{"formula": "Ag10Ge4O13", "sg": "#2", "xc": "DFT-r2SCAN", "electron DOS effective mass [m_e]": 0.41, "conduction band effective density of states Nc at 300 K [per cm³]": 6.6e+18, "spacing of the two lowest CBs [eV]": 1.50, "effective mass of holes [m_e]": 7.4, "effective hole mass for density of states calculations [m_e]": 7.8, "effective density of states in the valence band at 300 K [per cm³]": 5.5e+20}
{"formula": "La2LuSbO7", "sg": "#74", "xc": "DFT-r2SCAN", "electron DOS effective mass [m_e]": 0.51, "conduction band effective density of states Nc at 300 K [per cm³]": 9.2e+18, "spacing of the two lowest CBs [eV]": 1.37, "effective mass of holes [m_e]": 1.5, "effective hole mass for density of states calculations [m_e]": 2.0, "effective density of states in the valence band at 300 K [per cm³]": 7.3e+19}